DFT results

crystal & symmetry & functional & result \\
\hline
C$_{3}$Cr$_{2}$Y$_{2}$ & C2/m, #12 & MACE-MPA-0 (machine-learned potential) & cell volume V 188.2 Å³; number of atoms in the cell 14; volume per atom 13.44 Å³ \\
Al$_{4}$Au$_{3}$La$_{2}$Zn & P-4m2, #115 & DFT (r2SCAN) & cell volume V 205.9 Å³; number of formula units Z 1 \\
Pd$_{2}$SnTh$_{2}$ & P4/mbm, #127 & DFT (r2SCAN) & cell volume V (Z = 2) 239.6 Å³ \\
GeTe$_{2}$ (germanium ditelluride) & Pbcn, #60 & DFT (r2SCAN) & cell volume V (Z = 4) 373.2 Å³ \\
SrMoO$_{4}$ (strontium molybdate) & P2$_{1}$/c, #14 & r2SCAN+rVV10 & cell volume V 365.4 Å³; number of atoms in the cell 24; volume per atom 15.22 Å³ \\
AlN$_{2}$Sb & Pmc2$_{1}$, #26 & PET-OMat-S (machine-learned potential) & cell volume V 134.6 Å³; number of formula units Z 2 \\
TiHf2NbO8 & Pmmm & DFT (PBEsol) & cell volume V (Z = 1) 142.0 Å³ \\
HfO$_{8}$Sn$_{3}$ & C222, #21 & SevenNet-l3i5+D3(BJ) (machine-learned potential) & cell volume V (Z = 2) 336.0 Å³ \\
Pt5Al & Cmmm & PET-OMat-S (machine-learned potential) & cell volume V 183.0 Å³; number of formula units Z 2 \\
Li3As & P63/mmc & r2SCAN+U+rVV10 & cell volume V 126.6 Å³; number of atoms in the cell 8 \\
AlCo$_{3}$Mn$_{2}$ & P-3m1, #164 & DFT (r2SCAN) & cell volume V 68.22 Å³; number of atoms in the cell 6 \\
Sc4In3N7 & R-3m & PET-OMat-S (machine-learned potential) & cell volume V (hexagonal axes) 510.9 Å³; number of formula units Z 3; volume per atom 12.16 Å³ \\
B1 sodium fluoride & - & PET-MAD-S 1.6 (machine-learned potential) & cell volume V (Z = 4) 97.17 Å³ \\
ZnCd3Se4 & P-43m & WC & cell volume V 215.5 Å³; number of formula units Z 1; volume per atom 26.94 Å³ \\
CTi$_{4}$ & Pm-3m, #221 & DFT (r2SCAN) & cell volume V (Z = 1) 75.31 Å³ \\
Al$_{3}$BaPt & I4mm, #107 & DFT (PBEsol) & cell volume V (Z = 2) 216.5 Å³ \\
Lu3Ga5O12 & Ia-3d & hybrid DFT (HSE06) & cell volume V (160 atoms) 1811 Å³ \\
ordered In$_{0.5}$GaAl$_{0.5}$O$_{3}$ & R3, #146 & SevenNet-0 (machine-learned potential) & cell volume V (hexagonal axes, 30 atoms) 314.8 Å³ \\
ordered Hf$_{0.5}$Zr$_{0.5}$C & P4/nmm, #129 & SevenNet-l3i5 (machine-learned potential) & cell volume V 103.0 Å³; number of atoms in the cell 8 \\
VO (vanadium monoxide) & P3m1, #156 & r2SCAN+U & cell volume V 203.4 Å³; number of formula units Z 10; volume per atom 10.17 Å³ \\
Be$_{4}$HgS$_{5}$ & R3m, #160 & DFT (r2SCAN) & cell volume V (hexagonal axes, Z = 3) 490.1 Å³; volume per atom 16.34 Å³ \\
C$_{2}$PSbSc$_{4}$ & P-6m2, #187 & DFT (r2SCAN) & cell volume V (8 atoms) 135.6 Å³; volume per atom 16.95 Å³ \\
Ba$_{3}$Nb$_{2}$S$_{7}$ & I4/mmm, #139 & DFT (r2SCAN) & cell volume V 598.6 Å³; number of atoms in the cell 24 \\
Pb2ZnWO6 & I4/m & DFT (r2SCAN) & cell volume V (Z = 2) 256.4 Å³; volume per atom 12.82 Å³ \\